First-principles data

Task: estimate the r2SCAN with HSE06 band edges result for Zr on Sc's site in SrSc2F8 [C2/m] (in the growth that favours it most) (remark: further charges may be stable).
Answer: E_form at the VBM (q = +1) -6.41 eV and E_form at the VBM (q = 0) 0.45 eV